According to PBEsol+DMFT, ZrCo2Si2 (I4/mmm, #139) has a Sommerfeld coefficient γ of 7.530 mJ/(mol K²).
At the PBEsol+DMFT level, Ni3Cu2Ga (P2/m) shows a Sommerfeld coefficient γ of 11.580 mJ/(mol K²).